Calculated properties

## Er3AuGeS7 [P63]
PBEsol results
conventional cell volume (Z = 2): 471.4 Å³
volume per atom: 19.64 Å³

## SrPt3O4 [Pm-3n]
PBE results
conventional cell volume (Z = 2): 207.9 Å³
volume per atom: 12.99 Å³

## AgCu4Al5 [C2/m]
PBE results
cell volume V: 298.3 Å³
number of atoms in the cell: 20
volume per atom: 14.91 Å³

## Ag3InSn2 [Cmcm]
PET-MAD-S 1.6 (machine-learned potential) results
unit cell volume: 537.5 Å³
number of formula units Z: 4